Computed values

* CuGePS (Pca2₁): r2SCAN+rVV10 with independent particles and HSE06's gap, at long wavelengths Δn(ω→0) in the IPA 0.125, long-wavelength refractive index (IPA) 3.22